Simulation summary

crystal & functional & remark & result \\
\hline
silicon-nitrogen glass (64 at.% Si and 36 at.% N, density 2.550 g/cm³) & r2SCAN+rVV10 & a learned potential made the glass & constant-volume specific heat (harmonic approximation, 100 K) 0.222 J g⁻¹ K⁻¹; constant-volume specific heat (harmonic approximation, 150 K) 0.386 J g⁻¹ K⁻¹; constant-volume specific heat (harmonic approximation, 200 K) 0.522 J g⁻¹ K⁻¹; constant-volume specific heat (harmonic approximation, 250 K) 0.630 J g⁻¹ K⁻¹; constant-volume specific heat (harmonic approximation, 300 K) 0.715 J g⁻¹ K⁻¹; constant-volume specific heat (harmonic approximation, 400 K) 0.833 J g⁻¹ K⁻¹ \\
Si₀.₇₂La₀.₂₈Ox glass & r2SCAN+rVV10 & a learned potential made the glass & constant-volume specific heat (harmonic approximation, 100 K) 0.216 J g⁻¹ K⁻¹; constant-volume specific heat (harmonic approximation, 150 K) 0.318 J g⁻¹ K⁻¹; constant-volume specific heat (harmonic approximation, 200 K) 0.400 J g⁻¹ K⁻¹; constant-volume specific heat (harmonic approximation, 250 K) 0.466 J g⁻¹ K⁻¹; constant-volume specific heat (harmonic approximation, 300 K) 0.521 J g⁻¹ K⁻¹; constant-volume specific heat (harmonic approximation, 400 K) 0.602 J g⁻¹ K⁻¹ \\
glassy Co–Fe–B (47 at.% Co, 34 at.% Fe and 19 at.% B) & DFT-r2SCAN & a learned potential made the glass & constant-volume specific heat (harmonic approximation, 100 K) 0.231 J g⁻¹ K⁻¹; constant-volume specific heat (harmonic approximation, 150 K) 0.327 J g⁻¹ K⁻¹; constant-volume specific heat (harmonic approximation, 200 K) 0.384 J g⁻¹ K⁻¹; constant-volume specific heat (harmonic approximation, 250 K) 0.419 J g⁻¹ K⁻¹; constant-volume specific heat (harmonic approximation, 300 K) 0.443 J g⁻¹ K⁻¹; constant-volume specific heat (harmonic approximation, 400 K) 0.470 J g⁻¹ K⁻¹ \\
Si₀.₆₇P₀.₂Zr₀.₁₃Ox glass & r2SCAN+rVV10 & a learned potential made the glass & constant-volume specific heat (harmonic approximation, 100 K) 0.250 J g⁻¹ K⁻¹; constant-volume specific heat (harmonic approximation, 150 K) 0.384 J g⁻¹ K⁻¹; constant-volume specific heat (harmonic approximation, 200 K) 0.496 J g⁻¹ K⁻¹; constant-volume specific heat (harmonic approximation, 250 K) 0.590 J g⁻¹ K⁻¹; constant-volume specific heat (harmonic approximation, 300 K) 0.668 J g⁻¹ K⁻¹; constant-volume specific heat (harmonic approximation, 400 K) 0.786 J g⁻¹ K⁻¹ \\
B₀.₅₇Mg₀.₃₁Si₀.₁₂Ox glass & r2SCAN+rVV10 & a learned potential made the glass & constant-volume specific heat (harmonic approximation, 100 K) 0.317 J g⁻¹ K⁻¹; constant-volume specific heat (harmonic approximation, 150 K) 0.492 J g⁻¹ K⁻¹; constant-volume specific heat (harmonic approximation, 200 K) 0.642 J g⁻¹ K⁻¹; constant-volume specific heat (harmonic approximation, 250 K) 0.768 J g⁻¹ K⁻¹; constant-volume specific heat (harmonic approximation, 300 K) 0.874 J g⁻¹ K⁻¹; constant-volume specific heat (harmonic approximation, 400 K) 1.04 J g⁻¹ K⁻¹ \\
NbLaTaSiOx glass (Nb:La:Ta:Si = 78:8:8:6) & r2SCAN+rVV10 & a learned potential made the glass & constant-volume specific heat (harmonic approximation, 500 K) 0.539 J g⁻¹ K⁻¹; constant-volume specific heat (harmonic approximation, 600 K) 0.559 J g⁻¹ K⁻¹ \\
silicon aluminum oxynitride glass (Si₀.₅₈Al₀.₄₂O₁.₃₄₇N₀.₂₉₆) & r2SCAN+rVV10 & a learned potential made the glass & constant-volume specific heat (harmonic approximation, 100 K) 0.231 J g⁻¹ K⁻¹; constant-volume specific heat (harmonic approximation, 150 K) 0.392 J g⁻¹ K⁻¹; constant-volume specific heat (harmonic approximation, 200 K) 0.532 J g⁻¹ K⁻¹; constant-volume specific heat (harmonic approximation, 250 K) 0.649 J g⁻¹ K⁻¹; constant-volume specific heat (harmonic approximation, 300 K) 0.747 J g⁻¹ K⁻¹; constant-volume specific heat (harmonic approximation, 400 K) 0.890 J g⁻¹ K⁻¹ \\
hafnium magnesium oxynitride glass (Hf₀.₆₇Mg₀.₃₃O₁.₃₆₄N₀.₂₀₄) & r2SCAN+rVV10 & a learned potential made the glass & constant-volume specific heat (harmonic approximation, 500 K) 0.376 J g⁻¹ K⁻¹; constant-volume specific heat (harmonic approximation, 600 K) 0.388 J g⁻¹ K⁻¹ \\